Computed values

ordered Hg0.75Zn0.25Te [I-42m, tetragonal] by r2SCAN+rVV10 -> B0 45 GPa
Co3Rh2 [Immm, orthorhombic] by r2SCAN + spin-orbit coupling -> μ₀M_spin 1.50 T
Rb6CuSi2O8 [P-1, triclinic] by r²SCAN -> dNN(Si–O) 1.62 Å, dNN(Cu–O) 1.96 Å, dNN(Rb–O) 2.77 Å
perovskite dysprosium orthogallate by r²SCAN (remark: 4f levels left out) -> theoretical band gap 4.78 eV
Sr2AlSi [P2_1/m, monoclinic] by r²SCAN -> perceptual lightness L* 70, CIELAB a* 5, CIELAB b* -1, CIELAB chroma C* 5
Ta3W2Pd [P4/mmm, tetragonal] by r²SCAN (remark: metallic, and in good metals electrons carry most of the heat) -> K/G 3.78, longitudinal elastic wave velocity (vl) 4.38 km/s, transverse elastic wave velocity vt 1.94 km/s, Debye-averaged speed of sound 2.19 km/s, Debye temperature TD 254 K, glass limit of κ_lat 0.70 W/(m K)
LaCo2SnN [Cmcm, orthorhombic] by r²SCAN -> ⟨V_Bader⟩(La) 20.2 Å3, ⟨V_Bader⟩(Co) 14.1 Å3, ⟨V_Bader⟩(Sn) 21.9 Å3, ⟨V_Bader⟩(N) 12.4 Å3
Cu2CaGeTe4 [I-42m, tetragonal], -0.8% biaxial strain in the (100) plane by LDA -> cell volume per atom 29.0 Å³/atom
Co74Hf13B13 glass (at.%) by r²SCAN (remark: a learned potential made the glass) -> mass density (ρ) 9.944 g cm⁻³, formation energy per atom (E_form) -0.057 eV/atom
Cd2SnSiAs4 [I-4, tetragonal] by r2SCAN + spin-orbit coupling -> valence-band split-off energy 0.30 eV, spin-orbit-induced spin splitting in the valence band 2 meV, valence-band spin-splitting constant 0.22 eV Å, conduction-band spin splitting 0.00 meV
Y3GeTe2 [P-3m1, trigonal] by r²SCAN -> 300 K lattice-scattering resistivity in the basal plane 31.24 μΩ cm, c-axis ρe-ph at 300 K 29.01 μΩ cm, dimensionless electron–phonon coupling λel-ph 0.296, mean free path le of conduction electrons at 300 K 8.166 nm
Pt2GaTe3 [P-3m1, trigonal] by HSE -> theoretical Eg (monolayer) 0.87 eV
Rh2Cd3In [Fmmm, orthorhombic] by r²SCAN (remark: doubtful: the reference from which the result counts may be unsound) -> mixing energy relative to RhIn2 and RhCd2 in the I4/mcm structure -47.25 meV per atom
KWF5 [C2/c] by r2SCAN+U -> energy above the hull (EAH) 16 meV per atom, calculated density 3.98 g cm⁻³
trimolybdenum silicide on a silicon(110) substrate, with Pt segregation by r2SCAN with HSE06 band edges (remark: this method failed its lab check) -> φBn 0.52 eV, φBp 0.60 eV
Pb4Po3I2 [C2/m, monoclinic] by r2SCAN+rVV10 -> dNN(Pb–Po) 3.18 Å, dNN(Pb–I) 3.28 Å